ReV2N3 (P-6m2, No. 187) by r²SCAN → conventional cell volume 54.00 Å³, number of formula units Z 1
Ba3ZrSn2O9 (P-3m1) by r²SCAN → volume of the conventional unit cell 215.1 Å³, number of atoms in the cell 15
AlFe4ScN2 (P-6m2, No. 187) by MACE-MPA-0 (machine-learned potential) (remark: not the ground state) → unit cell volume 87.51 Å³, number of formula units Z 1
PdFeF5 (C2/c, No. 15) by r2SCAN+U → unit cell volume (28 atoms) 374.1 Å³, volume per atom 13.36 Å³
Ca2Ba2As2O (I4/mmm, No. 139) by r²SCAN → unit cell volume 377.4 Å³, number of atoms in the cell 14
MoTa2Nb (F-43m, No. 216) by rSCAN → unit cell volume 276.1 Å³, number of formula units Z 4
CuAl (P4/mmm, No. 123) by WC → unit cell volume (6 atoms) 81.85 Å³, volume per atom 13.64 Å³
Cu4MgCaSr2P4 (C2/m, No. 12) by PBEsol (remark: doubtful: it relaxed to a cell whose proportions differ from the given one's by over 8%) → volume of the conventional unit cell 436.9 Å³, number of formula units Z 2, volume per atom 18.20 Å³
AlCs2HF4 (P4/mmm, No. 123) by r²SCAN → unit-cell volume (8 atoms) 165.7 Å³, volume per atom 20.71 Å³
MnCoNi2 (C2/m) by LDA → unit-cell volume (8 atoms) 79.26 Å³, volume per atom 9.907 Å³
alpha-cobalt orthosilicate by LDA → unit cell volume 267.4 Å³, number of formula units Z 4
Pb5S2Se3 (I4/mmm, No. 139) by MACE-MPA-0 (machine-learned potential) → conventional cell volume 581.8 Å³, number of atoms in the cell 20, volume per atom 29.09 Å³
TiAl2 (Cmmm) by LDA → unit cell volume 181.7 Å³, number of atoms in the cell 12
NiAs-type SnPt by LDA → unit-cell volume 79.26 Å³, number of formula units Z 2
BiTi4Hf4AsSb2 (Amm2, No. 38) by HSE06 → unit cell volume (Z = 2) 470.8 Å³
Ga2Np (P4332, No. 212) by r²SCAN → unit cell volume (12 atoms) 273.1 Å³
GaPd2Co2As (Amm2, No. 38) by r²SCAN → volume of the unit cell (12 atoms) 166.2 Å³
RuAlLi4O6 (C2, No. 5) by r²SCAN → conventional cell volume (Z = 2) 204.5 Å³
Na3Sc2O4F (R-3m) by r²SCAN → unit cell volume (hexagonal axes, Z = 3) 350.4 Å³, volume per atom 11.68 Å³
NbScSr2O6 (P4/mmm, No. 123) by r²SCAN → unit-cell volume (10 atoms) 133.7 Å³, volume per atom 13.37 Å³
WKSbO6 (Imma, No. 74) by r²SCAN → volume of the unit cell 539.3 Å³, number of atoms in the cell 36
HfGeO4 (I41/a) by r²SCAN → unit cell volume (Z = 4) 246.1 Å³
YTh3Cr8Al6C6 (Cm) by r²SCAN → unit cell volume 705.6 Å³, number of atoms in the cell 48, volume per atom 14.70 Å³
Pt2MgLiSb2 (P-4m2, No. 115) by r²SCAN → conventional cell volume 120.7 Å³, number of atoms in the cell 6
CdZn2Mg2O5 (Cm, No. 8) by HSE06 → unit cell volume 252.9 Å³, number of atoms in the cell 20, volume per atom 12.64 Å³
Sn2Ge6S4TeSe3 (Cm, No. 8) by PET-OMat-S (machine-learned potential) → volume of the unit cell 777.2 Å³, number of formula units Z 2, volume per atom 24.29 Å³
gallane (GaH3) (Immm, No. 71) by LDA → cell volume V 70.37 Å³, number of formula units Z 2
Sn2Fe3Cr3 (P-6m2, No. 187) by PET-OMat-S (machine-learned potential) → cell volume 112.3 Å³, number of atoms in the cell 8
antimony trisulfide (Sb2S3) (Pnma, No. 62) by PBE+D3(BJ) → unit-cell volume 469.7 Å³, number of atoms in the cell 20
praseodymium oxytelluride (Pr2O2Te) (I4/mmm, No. 139) by PBEsol → unit cell volume (10 atoms) 198.4 Å³
VMo2 (P-3m1) by MS0 → unit cell volume (Z = 1) 44.28 Å³, volume per atom 14.76 Å³
VNbTi2O8F2 (Cm, No. 8) by PBEsol → volume of the conventional unit cell 419.4 Å³, number of atoms in the cell 28, volume per atom 14.98 Å³